Simulation summary

Ag3CrSe4 (space group P-43m) by PET-OMat-S (machine-learned potential) → frequency of the lowest Γ-point optical mode (negative values denote imaginary frequencies) 29.37 cm⁻¹
O1-NiO2 (space group P-3m1) by r2SCAN+rVV10 with HSE06 band edges → p-type Fermi-level pinning energy relative to the valence band maximum 1.27 eV, n-type pinning energy below the conduction band minimum -0.80 eV
RhMoTiZr (space group P4mm) by r2SCAN → electric field gradient (EFG) V_zz at rhodium nuclei -5.92 ×10²¹ V/m², EFG asymmetry parameter η at the Rh site 0.00
Ce2CoRu (space group Pmmn) by r2SCAN → electric field gradient (EFG) V_zz at cobalt nuclei 13.1 ×10²¹ V/m², EFG asymmetry parameter η at the Co site 0.81, Co quadrupolar coupling constant C_Q (absolute value) 133 MHz, position of the highest-frequency peak in the cobalt NQR spectrum 26.6 MHz, electric field gradient (EFG) V_zz at ruthenium nuclei -21.5 ×10²¹ V/m², EFG asymmetry parameter η at the Ru site 0.45
LiSrAlF6 (space group P-31c), at 300 K by r2SCAN → ω at 50% κ_ph accumulation 49 cm⁻¹, ω at 90% κ_ph accumulation 130 cm⁻¹
RhAgGeS4 (space group Imma), mobile electrons by HSE06 + spin-orbit coupling → maximum power factor per unit relaxation time (PF/τ) for Seebeck magnitudes ≥ 100 μV/K at 300 K 3.3 ×10¹⁰ W/(m K² s), maximum power factor per unit relaxation time (PF/τ) for Seebeck magnitudes ≥ 100 μV/K at 600 K 37 ×10¹⁰ W/(m K² s)
Pa2CeCs2Se6 (space group C2/m) by r2SCAN+rVV10 → absolute value of the spin moment μ_S at the Ce site (SOC included) 1.08 Bohr magnetons, absolute value of the spin moment μ_S at the Pa site (SOC included) 1.10 Bohr magnetons, total m_s (with SOC) 3.83 μB per formula unit
MoSn2KF8 (space group P-1) by r2SCAN+U → formation energy relative to the convex hull 30 meV/atom, crystallographic density D_x 4.40 g cm⁻³, formation energy per atom including spin-orbit coupling -2.644 eV atom⁻¹
SiP (space group R-3m), mobile electrons by HSE06 + spin-orbit coupling → thermoelectric power at 900 K and a carrier density of 1e+18 cm⁻³ -696 μV/K, thermoelectric power at 900 K and a carrier density of 1e+19 cm⁻³ -525 μV/K, thermoelectric power at 900 K and a carrier density of 1e+20 cm⁻³ -330 μV/K, thermoelectric power at 900 K and a carrier density of 1e+21 cm⁻³ -153 μV/K
WZnO4 (space group P2/c), oxygen vacancy (V_O), Wyckoff site 4g, x = 0.28, y = 0.39, z = 0.06 by r2SCAN with HSE06 band edges (remark: further charges may be stable) → N_unpaired (q = +2) 0.00, N_unpaired (q = +1) 1, N_unpaired (q = 0) 0.00, N_unpaired (q = -1) 1, N_unpaired (q = -2) 0.00
VCu3Te3S (space group R3m), 300 K by r2SCAN → median free path ℓ of the phonons that carry heat 110 nm, median group velocity of heat-carrying phonons 1.7 km/s, median relaxation time of heat-carrying phonons 57 ps
SrVO6P (space group P21/c) by r2SCAN → heat of formation -2.82 eV atom⁻¹